Simulation summary

At the r²SCAN+rVV10 level, TlCsCl4 (I41/a) shows a highest vibration at Γ, without the longitudinal shift of 287 cm⁻¹, a strongest Raman line between 120 and 400 cm⁻¹ of 284 cm⁻¹, a scattering efficiency of the strongest Raman line between 120 and 400 cm⁻¹ of 423.6 10⁻⁹ per cm and steradian, a scattering efficiency of all the Raman lines between 120 and 400 cm⁻¹, longitudinal ones aside of 509.6 10⁻⁹ per cm and steradian and a share of the strongest Raman line between 120 and 400 cm⁻¹ in the spectrum's area of 38 %.
According to r2SCAN, Al2Ag3Y (P6/mmm) has a highest vibration at Γ, without the longitudinal shift of 304 cm⁻¹, a lowest optical vibration of 44 cm⁻¹ and a frequency of Y in step with its own copies of 104 cm⁻¹.
According to r2SCAN, TlSbP2O8 (P-3) has a highest vibration at Γ, without the longitudinal shift of 1267 cm⁻¹, a strongest Raman line between 700 and 1400 cm⁻¹ of 1267 cm⁻¹, a scattering efficiency of the strongest Raman line between 700 and 1400 cm⁻¹ of 177.8 10⁻⁹ per cm and steradian, a scattering efficiency of all the Raman lines between 700 and 1400 cm⁻¹, longitudinal ones aside of 212.5 10⁻⁹ per cm and steradian and a share of the strongest Raman line between 700 and 1400 cm⁻¹ in the spectrum's area of 25 %.
At the r²SCAN+rVV10 level, SrCs2I2Cl2 (I4/mmm) shows a highest vibration at Γ, without the longitudinal shift of 256 cm⁻¹, a frequency of the strongest infrared line of 256 cm⁻¹, a share of the strongest infrared line in the strength of all of 48 %, a strength of the strongest infrared line of 297 km/mol per formula unit and a strength per volume of all the infrared lines of 2.06 km/mol per Å³.